DFT results

CuAu-ordered CuInS2 [P-4m2], -1.5% biaxial strain in the (110) plane by LDA => lowest optical-branch frequency at the BZ center (negative for an imaginary mode) 58.46 cm^-1
orthorhombic V6Cr5Al [No. 71] by r²SCAN => magnetization 0.081 T, electron spin polarisation at εF -51 %
Ta4C3Si [Pmm2] by PBEsol => Debye temperature (elastic) 373.1 K
monoclinic aluminum niobate [No. 12] by r²SCAN => phonon cutoff frequency 1041 cm^-1, ωLO,max at Γ 1041 cm^-1, average phonon frequency ⟨ω⟩ 435 cm^-1, TD derived from the average phonon frequency 834 K, max. phononic bandgap width 0 cm^-1, ZPE 80.9 meV/atom
monoclinic C10H12CdN2O8S2 [No. 14] by r2SCAN+rVV10 => energy above the ground-state hull 209 meV/atom, atomization energy per atom 4.68 eV atom⁻¹, density 2.18 g/cc
monoclinic Tl2BiPuS4 [No. 10] by r2SCAN+rVV10 => E_f -1.0 eV atom⁻¹
Na2CuH3 [Cmce], Na on Cu's site, in equilibrium with the phases into which the crystal would decompose by r2SCAN with HSE06 band edges => E_form (EF at midgap) 0.93 eV
triclinic RbBa(BF4)F2 [No. 1] by r²SCAN => energy above the ground-state hull 66 meV/atom, atomization energy per atom 5.08 eV atom⁻¹, density 3.97 g/cc
tetragonal RbLiTe [No. 129] by HSE06+D3 => calculated band gap 3.4 eV
monoclinic K2Sb(CO3)(PO4) [No. 11] by r²SCAN => calculated band gap 4.5 eV
WZr/a-HfSiO4 by r²SCAN (remark: a learned potential made the glass; this method failed a lab check: effective work function on HfO₂) => effective work function 3.91 eV
(001)-oriented triclinic OsZn15Sn16As24N8 surface [No. 1] by r²SCAN => surface energy σ 0.7 J m-2
triclinic CuC3N3H4Cl [No. 2] by r2SCAN+rVV10 => hole density-of-states effective mass 11 m_0, Nv at room temperature 8.6e+20 per cm³, splitting of the top two valence bands 0.01 eV
hexagonal Fe3GeTe2 (FGT) [No. 194] by r2SCAN+rVV10 => mean ε2 over 800–2500 nm (interband only, no Drude term) 20
orthorhombic Er2(SO4)3 [No. 60] by r2SCAN shifted to the HSE06 gap => n(0) 1.55, high-frequency relative permittivity 2.40, index of refraction at 589 nm 1.56, long-wavelength refractive-index anisotropy 0.002, 589 nm birefringence 0.002, Abbe value 70
rhombohedral AgBiSe2 [R-3m], (10-11) surface, ending in half a plane of Ag over Se by r²SCAN => displacement of surface silver atoms away from the middle of the slab -1.27 Å